Calculated properties

Crystal; Symmetry; Functional; Result
intermetallic Sr2ScIr4Sn3; P-4m2; DFT-r2SCAN; "states at the Fermi level per eV per atom of its element (Sr 4d) 0.36; states at the Fermi level per eV per atom of its element (Sc 3d) 0.48; states at the Fermi level per eV per atom of its element (Ir 5d) 0.32; states at the Fermi level per eV per atom of its element (Sn 5s) 0.046; states at the Fermi level per eV per atom of its element (Sn 5p) 0.28"
barium scandium titanium sulfide (Ba2ScTiS6); R-3m; DFT-r2SCAN; "states at the Fermi level per eV per atom of its element (Ba 5d) 0.081; states at the Fermi level per eV per atom of its element (Sc 3d) 0.060; states at the Fermi level per eV per atom of its element (Ti 3d) 0.057; states at the Fermi level per eV per atom of its element (S 3p) 0.81"
Pd2ZnIn; Fm-3m; DFT-r2SCAN; "states at the Fermi level per eV per atom of its element (Pd 4d) 0.23; states at the Fermi level per eV per atom of its element (Zn 3d) 0.007; states at the Fermi level per eV per atom of its element (In 5s) 0.074; states at the Fermi level per eV per atom of its element (In 5p) 0.49"
scandium zirconium tantalum nitride (Sc3Zr3TaN8); R-3m; DFT-r2SCAN; "states at the Fermi level per eV per atom of its element (Sc 3d) 0.23; states at the Fermi level per eV per atom of its element (Zr 4d) 0.33; states at the Fermi level per eV per atom of its element (Ta 5d) 0.12; states at the Fermi level per eV per atom of its element (N 2p) 0.057"
zinc manganese zirconium sulfide (ZnMnZrS4); Imma; DFT-r2SCAN; "states at the Fermi level per eV per atom of its element (Zn 3d) 0.002; states at the Fermi level per eV per atom of its element (Mn 3d) 0.10; states at the Fermi level per eV per atom of its element (Zr 4d) 0.12; states at the Fermi level per eV per atom of its element (S 3p) 0.043"
intermetallic Cr3FeIr12; P4/mmm; DFT-r2SCAN; "states at the Fermi level per eV per atom of its element (Cr 3d) 0.81; states at the Fermi level per eV per atom of its element (Fe 3d) 0.62; states at the Fermi level per eV per atom of its element (Ir 5d) 0.72"
chromium cobalt arsenide (CrCoAs); P-62m; DFT-r2SCAN; "states at the Fermi level per eV per atom of its element (Cr 3d) 0.21; states at the Fermi level per eV per atom of its element (Co 3d) 0.75; states at the Fermi level per eV per atom of its element (As 4s) 0.022; states at the Fermi level per eV per atom of its element (As 4p) 0.085"
BiSr2GeS5; Cmc21; r2SCAN+rVV10; "states at the Fermi level per eV per atom of its element (Sr 4d) 0.006; states at the Fermi level per eV per atom of its element (Bi 6s) 0.001; states at the Fermi level per eV per atom of its element (Bi 6p) 0.015; states at the Fermi level per eV per atom of its element (Ge 4s) 0.096; states at the Fermi level per eV per atom of its element (Ge 4p) 0.057; states at the Fermi level per eV per atom of its element (S 3p) 0.027"
PdTe; Fm-3m; DFT-r2SCAN; "states at the Fermi level per eV per atom of its element (Pd 4d) 0.38; states at the Fermi level per eV per atom of its element (Te 5s) 0.036; states at the Fermi level per eV per atom of its element (Te 5p) 0.64"
intermetallic Sc4ZrRh; P4/mmm; DFT-r2SCAN; "states at the Fermi level per eV per atom of its element (Sc 3d) 0.84; states at the Fermi level per eV per atom of its element (Zr 4d) 1.15; states at the Fermi level per eV per atom of its element (Rh 4d) 0.42"
Pt5GaSi; P4/mmm; DFT-r2SCAN; "states at the Fermi level per eV per atom of its element (Pt 5d) 0.48; states at the Fermi level per eV per atom of its element (Ga 4s) 0.14; states at the Fermi level per eV per atom of its element (Ga 4p) 0.12; states at the Fermi level per eV per atom of its element (Si 3p) 0.24"
intermetallic Mg3RhSn2; Immm; DFT-r2SCAN; "states at the Fermi level per eV per atom of its element (Rh 4d) 0.47; states at the Fermi level per eV per atom of its element (Sn 5s) 0.033; states at the Fermi level per eV per atom of its element (Sn 5p) 0.67"